First-principles data

compound  symmetry  method  result
trigonal Mg6RhIr2  P-3m1, #164  DFT-r2SCAN  Fermi-level density of states g(EF) in the presence of SOC 0.33 per eV per atom; E_coh (SOC) 3.50 eV per atom
orthorhombic Nb2Pt3S8  Pbam, #55  DFT-r2SCAN  electric field gradient Vzz at Nb -6.73 ×10²¹ V/m²; ηQ(Nb) 0.82; modulus of the niobium nuclear quadrupole coupling e²Qq/h 52.1 MHz; highest Nb NQR frequency 8.18 MHz